Computed values

Pd6CuAg2Zn3 (P-1) | DFT (PBEsol) | unit-cell volume: 172.2 Å³ | number of atoms in the cell: 12
GaInSe₃ (R3m) | r2SCAN+rVV10 | unit-cell volume (hexagonal axes): 378.6 Å³ | number of formula units Z: 3
MoTa (Fd3̄m) | EAM (force field) | unit-cell volume: 265.9 Å³ | number of formula units Z: 8
θ-CuAl₂ (I4/mcm) | PET-OMAD-S (machine-learned potential) | unit-cell volume (12 atoms): 173.5 Å³ | volume per atom: 14.46 Å³
ordered K₁.₅Li₀.₅PdO₃ (C2/m) | DFT (r2SCAN) | unit-cell volume: 299.0 Å³ | number of atoms in the cell: 24
SnAu₄Mg (F4̄3m) | DFT (r2SCAN) | unit-cell volume (Z = 4): 476.2 Å³
Ga3AlAs3Sb (R3m) | DFT (r2SCAN) | unit-cell volume (hexagonal axes, 24 atoms): 582.9 Å³
AsP₇ (R3) | hybrid DFT (HSE06) | unit-cell volume (hexagonal axes): 474.5 Å³ | number of formula units Z: 3